Calculated properties

| compound | space group | system | method | result | expt. |
|---|---|---|---|---|---|
| ZnIn₂O₄ | Fd3̄m | cell parameters taken from ZnGa₂O₄ | DFT (PBEsol) | average nearest-neighbor distance 1.910 Å; average distance from the In site to its 6 nearest neighbors 2.066 Å | - |
| Mg2Si | Fm-3m | - | DFT (PBE) | bulk modulus B 54 GPa | bulk modulus = 57 GPa |
| K₂AlF₅ | P4/mmm | - | r2SCAN, of the electrons alone, at long wavelengths | optical index n 1.345; birefringence Δn 0.023 | - |
| MoVC₂ | P3̄m1 | - | DFT (r2SCAN) | E_f -0.15 eV atom⁻¹ | - |
| Zr₈Nb₂Sb₇ | P3̄1m | - | DFT (PBEsol) | average volume per atom 21.1 Å3/atom | - |
| Cs₂SnBr₄Cl₂ | I4/mmm | - | DFT (PBEsol) | mean high-frequency relative permittivity 3.383; static refractive index n(0) averaged over directions 1.839 | - |
| cubic perovskite RbPdF₃ | - | - | DFT (r2SCAN) | E_f -2.14 eV atom⁻¹ | - |
| CrMnAs | R3̄m | transition: Néel | r2SCAN fit to orders, Monte Carlo | Néel temperature from energy mapping 1009 K | - |